compound  symmetry  case  theory  (0/1+) defect level above the top of the valence band [eV]  (0/1+) defect level below the bottom of the conduction band [eV]  (2-/0) defect level above the top of the valence band [eV]  (2-/0) defect level below the bottom of the conduction band [eV]
CdZnTe2  P3m1  Te antisite on the Zn site  HSE06  0.20  1.49  1.24  0.45